crystal & symmetry & functional & volume-normalised absorption cross-section of a small spherical particle in water over 400–700 nm [μm²/μm³] & volume-normalised absorption cross-section of a small spherical particle in water over 700–1350 nm [μm²/μm³] \\
\hline
intermetallic YRhPd$_{4}$ & Cmmm, No. 65 & r²SCAN & 16 & 4.1 \\